Calculated properties

| Crystal | Symmetry | Case | Theory | Remark | Result |
|---|---|---|---|---|---|
| Au$_{2}$Pd$_{3}$ | C2/m | - | r²SCAN | the magnetic order is undecided | largest atomic moment 0.12 μB; magnetisation 0.05 T; size of the spin polarisation at Fermi level 40 %; lead of parallel spins over the best other order 1 meV per magnetic atom |
| BeRaSiO$_{4}$ | Cm | - | r²SCAN | - | electron mass (at 6° from c) 0.42 m_e; electron mass (at 6° from the normal to the bc plane) 0.45 m_e; electron mass (along b) 0.46 m_e |
| Nb$_{8}$Fe$_{3}$MnO$_{24}$ | P1 | - | r2SCAN+U shifted to the HSE06 gap | - | calculated onset above band gap 0.18 eV; onset of direct absorption at 10 per μm 3.91 eV; direct absorption at 589 nm 0.00 per μm; efficiency of an ideal solar cell 0.5 μm thick by direct absorption 9.9 % |
| SiC | P3m1 | Zn-for-Si substitution (site 4 of 5), site fraction 1/20 | GGA-PBEsol | doubtful: the moment doesn't fit the electron count, so bands are partly filled on this k-mesh | net spin moment of the cell 0.581 μB; largest spin moment on one atom 0.080 μB |
| CrPo$_{2}$ | Pnnm | - | r2SCAN+rVV10 | - | sizes of spin moments (with spin-orbit coupling, Cr) 3.57 μB |
| ZnMgS$_{2}$ | Pmn2$_{1}$ | p-type conduction | r2SCAN+SOC | - | Seebeck coefficient at 300 K (doping 1e+18 per cm³) 582 μV/K; Seebeck coefficient at 300 K (doping 1e+19 per cm³) 386 μV/K; Seebeck coefficient at 300 K (doping 1e+20 per cm³) 207 μV/K; Seebeck coefficient at 300 K (doping 1e+21 per cm³) 84 μV/K |
| tetragonal MoO$_{2}$ (001)/cubic HfN (100) interface | - | - | r2SCAN+rVV10 | - | work of separation 2.92 J/m²; shortest distance across 2.08 Å; contact potential 2.39 eV |
| SnO2-terminated cubic perovskite-structured BaSnO$_{3}$ (001)–Ni (001) interface | - | - | r2SCAN+rVV10 | this method failed a lab check: a work of adhesion's change between two substrates | work of separation 2.26 J/m²; work of adhesion (at most twice the metal's surface energy) 2.26 J/m²; contact angle 103 degrees |
| ZnPtPd | Cmmm | - | r²SCAN | - | shear modulus 56.6 GPa; Young's modulus 155 GPa; Poisson ratio 0.37; density 14.1 g/cm³; hydrostatic bulk modulus 194 GPa; universal anisotropy index 2.4 |
| SnAu$_{3}$Ba$_{2}$ | Imm2 | - | r²SCAN | - | mean Bader basin volume (Ba) 28.3 Å³; mean Bader basin volume (Au) 31.6 Å³; mean Bader basin volume (Sn) 31.5 Å³ |
| Ti2IrGa3 | P63/mmc | - | r²SCAN | - | largest spin moment within a sphere 0.49 μB |
| NbTaN$_{2}$ | P-6 | - | r²SCAN | - | volume 11.4 Å³ per atom |
| Ge$_{3}$TeSe$_{2}$ | P3m1 | neutral Se monovacancy | r2SCAN+rVV10 | - | change of the net moment by a vacancy 0.00 μB |
| Zn$_{2}$P$_{2}$S$_{7}$ | C2 | - | r²SCAN | - | largest Pockels coefficient 4.93 pm/V; largest n3r 58.4 pm/V; largest n3r over the permittivity along the field 7.67 pm/V |
| Li2CeAlH8 | P-1 | - | r²SCAN | - | site moments (Ce) 0.91 μB |
| CoHoGe | Pnma | - | r²SCAN | - | nearest neighbours (Co–Ge) 2.47 Å; nearest neighbours (Ho–Co) 2.85 Å |
| RhSb$_{2}$ | Pnnm | - | r²SCAN | - | field gradient Vzz (Rh) 6.01 ×10²¹ V/m²; field gradient's asymmetry (Rh) 0.64; field gradient Vzz (Sb) -19.0 ×10²¹ V/m²; field gradient's asymmetry (Sb) 0.52; quadrupole coupling size (Sb) 250 MHz; highest NQR line (Sb) 71.5 MHz |
| C$_{9}$H$_{7}$BrO$_{2}$ | P1 | - | r2SCAN+SOC | - | valence spin splitting 0.00 meV; conduction spin splitting 0.00 meV |
| AlMnSi | Pnma | - | r²SCAN | - | mean electron effective mass 1.30 electron masses |
| cinnabar-type HgSe | P3$_{2}$21 | (11-20) slab, terminated by Se over 2 Hg and, on the other side, terminated by Hg over 2 Se and 2 Hg | r2SCAN+rVV10 | - | mean surface energy 0.36 J/m²; mean tensile surface stress averaged over directions 0.1 N/m |
| Ta$_{2}$Ba$_{3}$O$_{7}$ | Cmmm | - | r2SCAN+rVV10 | - | states at the Fermi level 0.38 per eV per atom |
| melt-quenched amorphous Ge$_{50}$Sb$_{6}$Se$_{44}$ | - | - | r2SCAN with HSE06's shift | a learned potential made the glass | refractive index at 1550 nm 3.983 |
| Ba2PdH4 | Pnma | - | r2SCAN+SOC | - | undoped Seebeck coefficient (900 K) -474 μV/K |
| Na2HPO4 | P21/c | holes | r2SCAN+SOC | The holes are so heavy that they may hop rather than move in bands, which the calculation assumes | Seebeck coefficient at 900 K (doping 1e+18 per cm³) 869 μV/K; Seebeck coefficient at 900 K (doping 1e+19 per cm³) 670 μV/K; Seebeck coefficient at 900 K (doping 1e+20 per cm³) 472 μV/K; Seebeck coefficient at 900 K (doping 1e+21 per cm³) 273 μV/K |